Computed values

At the GFN1-xTB (tight binding) level, fcc elemental tin shows a unit cell volume of 80.54 Å³ and a number of atoms in the cell of 4.

According to r2SCAN+rVV10, tetragonal indium tin selenide (In4SnSe8) in P-4, tetragonal has a unit cell volume (Z = 1) of 381.2 Å³.

At the PET-OMAD-S (machine-learned potential) level, rhombohedral Co4P4Se3S in R3, rhombohedral shows a unit cell volume (hexagonal axes) of 493.1 Å³ and a number of formula units Z of 3.

At the PET-OMAD-S (machine-learned potential) level, triclinic InCdBiBr5Cl in P1, triclinic shows a unit cell volume of 307.1 Å³, a number of formula units Z of 1 and a volume per atom of 34.13 Å³.

At the DFT (PBEsol) level, orthorhombic InAlAsSb in Pmm2, orthorhombic shows a unit cell volume of 113.6 Å³ and a number of formula units Z of 1.

According to DFT (PBEsol), tetragonal strontium tin telluride (Sr4SnTe5) in I4/mmm, tetragonal has a unit cell volume (Z = 2) of 703.3 Å³.

At the r2SCAN+U level, cubic Ca3FeAlSi3O12 in Ia-3, cubic shows a unit cell volume of 1710 Å³, a number of atoms in the cell of 160 and a volume per atom of 10.69 Å³.

At the DFT (PBEsol) level, cubic sodium uranium bromide (Na2UBr6) in Fm-3m, cubic shows a unit cell volume of 1196 Å³ and a number of atoms in the cell of 36.

According to DFT (r2SCAN), orthorhombic Th3Si2Se in Immm, orthorhombic has a unit cell volume of 328.8 Å³, a number of atoms in the cell of 12 and a volume per atom of 27.40 Å³.

At the hybrid DFT (HSE06) level, monoclinic gallium niobium vanadium oxide (GaNbV2O8) in Cm, monoclinic shows a unit cell volume (Z = 2) of 287.3 Å³.

At the WC level, pyrite-type osmium(IV) sulfide in Pa-3, cubic shows a unit cell volume (Z = 4) of 178.1 Å³ and a volume per atom of 14.84 Å³.

According to optPBE-vdW, triclinic calcium magnesium aluminum selenide (Ca2MgAl2Se6) in P1, triclinic has a unit cell volume (11 atoms) of 333.3 Å³ and a volume per atom of 30.30 Å³.

At the MACE-MPA-0 (machine-learned potential) level, tetragonal cesium iron arsenide (CsFe2As2) in I4/mmm, tetragonal shows a unit cell volume (10 atoms) of 220.7 Å³.

According to r2SCAN+rVV10, monoclinic intermetallic Ta2VBi in Cm, monoclinic has a unit cell volume of 3346 Å³, a number of atoms in the cell of 160 and a volume per atom of 20.91 Å³.

According to HSEsol, monoclinic Cd2Zn2TeSe3 in C2, monoclinic has a unit cell volume of 421.3 Å³, a number of atoms in the cell of 16 and a volume per atom of 26.33 Å³.

At the DFT (PBEsol) level, cubic intermetallic TaPtCu4 in F-43m, cubic shows a unit cell volume (Z = 4) of 302.7 Å³.

According to SevenNet-l3i5 (machine-learned potential), trigonal iron oxide (Fe2O) in P-3m1, trigonal has a unit cell volume (3 atoms) of 41.11 Å³.

At the rVV10 level, monoclinic tantalum molybdenum sulfide (TaMo4S10) in Cm, monoclinic shows a unit cell volume (30 atoms) of 559.7 Å³.

According to r2SCAN+rVV10, monoclinic Li2Ti2WOF14 in Cc, monoclinic has a unit cell volume of 956.8 Å³ and a number of formula units Z of 4.

At the DFT (r2SCAN) level, alpha-EuB3O6 shows a unit cell volume (40 atoms) of 401.2 Å³.

At the DFT (PBEsol) level, tetragonal rubidium thallium tantalum selenide (Rb2TlTaSe4) in I-42m, tetragonal shows a unit cell volume (16 atoms) of 527.6 Å³ and a volume per atom of 32.97 Å³.

At the DFT (PBEsol) level, orthorhombic Al5As3Se3 in Pmm2, orthorhombic shows a unit cell volume of 262.0 Å³ and a number of formula units Z of 1.

According to r2SCAN+U, triclinic chromium vanadium oxide (Cr2V8O11) in P-1, triclinic has a unit cell volume of 213.8 Å³ and a number of atoms in the cell of 21.

At the r2SCAN+U level, orthorhombic LaCrO3 (lanthanum chromium oxide) in Pnma, orthorhombic shows a unit cell volume (Z = 4) of 235.8 Å³.

According to DFT (r2SCAN), willemite-type zinc orthogermanate has a unit cell volume (hexagonal axes) of 1673 Å³, a number of atoms in the cell of 126 and a volume per atom of 13.28 Å³.

According to DFT (r2SCAN), tetragonal intermetallic MnPt5Zn4 in P4/mmm, tetragonal has a unit cell volume of 142.7 Å³ and a number of formula units Z of 1.

According to DFT (r2SCAN), rhombohedral GeSi7 in R3m, rhombohedral has a unit cell volume (hexagonal axes) of 490.8 Å³ and a number of formula units Z of 3.

According to DFT (PBEsol), tetragonal intermetallic V3CoNi2 in P4/mmm, tetragonal has a unit cell volume of 68.23 Å³, a number of formula units Z of 1 and a volume per atom of 11.37 Å³.

At the CAM-B3LYP level, Cu2GaAsSe4 in I-42m shows a unit cell volume of 379.9 Å³ and a number of atoms in the cell of 16.

At the DFT (PBE) level, rhombohedral K2ClBr in R-3m, rhombohedral shows a unit cell volume (hexagonal axes) of 424.1 Å³, a number of formula units Z of 3 and a volume per atom of 35.34 Å³.

At the SevenNet-0 (machine-learned potential) level, monoclinic strontium zirconium hafnium oxide (Sr2ZrHfO6) in C2/m, monoclinic shows a unit cell volume of 283.0 Å³ and a number of formula units Z of 2.

At the PET-OMat-S (machine-learned potential) level, rhombohedral vanadium aluminum gallium oxide (V2AlGaO6) in R3, rhombohedral shows a unit cell volume (hexagonal axes) of 302.4 Å³, a number of formula units Z of 3 and a volume per atom of 10.08 Å³.